Calculated properties

KLiCdS$_2$ [C2/m, no. 12]
functional: HSE
mean radius of the first coordination shell around the sulfur site: 2.515 angstrom